Calculated properties

crystal, symmetry, theory, remark, result
Lu9Fe5C9, P21/m, r²SCAN, the magnetic order is undecided, net magnetic moment 0.00 μB per formula unit
BaMgSiS4, #40, r²SCAN, -, magnetic moment 0.00 μB per formula unit
YMo2Al4, #139, r²SCAN, -, magnetic moment per formula unit 0.00 μB
In2SnO4, #90, r2SCAN+rVV10, -, magnetic moment 0.00 μB/formula unit
Zn(OH)Cl, #186, r2SCAN+rVV10, -, net magnetic moment per f.u. 0.00 μ_B
L10 CuAu, P4/mmm, r2SCAN+rVV10, -, net magnetic moment per f.u. 0.00 μ_B
(BF3)(PF3), #4, r2SCAN+rVV10, -, magnetic moment per formula unit 0.00 μB
Ba2NpO5, #15, r²SCAN, -, magnetic moment 0.00 μB/formula unit
Ba7Nb(BO3)6, #148, r²SCAN, -, net magnetic moment 1.00 μB per formula unit
PuZrSb, #139, r2SCAN+rVV10, -, net magnetic moment per f.u. 6.2 μ_B
MnTe, R-3m, PBE, -, net magnetic moment per f.u. 0.00 μ_B
1T-FeCl2, P-3m1, r2SCAN+rVV10, -, total magnetic moment 0.00 μB/formula unit
K2CuP2O7, #113, r²SCAN, -, magnetic moment 0.00 μB per formula unit
Bi2Fe2Al2O9, Pbam, r2SCAN+U, -, net magnetic moment per f.u. 0.00 μ_B
Fe6Ge2P, #189, PBE, -, total magnetic moment per formula unit 11.57 μB
YPO4, #121, r²SCAN, -, magnetic moment 0.00 μB/formula unit
Ca7Fe2O10, #164, r2SCAN+U, -, total magnetic moment per formula unit 0.00 μB
Pb2ZnF6, #164, PBE0, -, magnetic moment per formula unit 0.00 μB
UPt2Sn, P63/mmc, LDA, other calculations of this phase find no net moment, magnetic moment 1.19 μB per formula unit
La3YSc3AlO12, #1, r²SCAN, -, total magnetic moment 0.00 μB per formula unit
Ti3MnPt12, P4/mmm, r²SCAN, -, total spin moment 0.00 μB per formula unit
KCu3O4, #123, r2SCAN+rVV10, -, net moment per formula unit 0.00 μB
Sc2HfO5, C2/c, r²SCAN, -, net magnetic moment 0.00 μB per formula unit
Mn2HfTiO6, R3, PBE+U, -, magnetic moment 0.00 μB/formula unit
Pt3Se2, #155, r2SCAN+rVV10, -, magnetic moment 0.00 μB per formula unit
Ag2CdGeTe4, #119, r²SCAN, -, net moment 0.00 μB/formula unit
Ca6N2Te3, #167, r2SCAN+rVV10, -, net moment 0.00 μB/formula unit
HgIF, #160, r2SCAN+rVV10, -, net moment per formula unit 0.00 μB
Cu2CdSiSe4, #31, r²SCAN, -, net magnetic moment per f.u. 0.00 μ_B
Ba2AlAsO6, Fm-3m, r²SCAN, -, net magnetic moment per f.u. 0.00 μ_B
CoNiSi2, #11, PBEsol, -, total magnetic moment 0.31 μB per formula unit
K8Ni2Se2Cl7, #139, PBE, -, net magnetic moment per f.u. 1.99 μ_B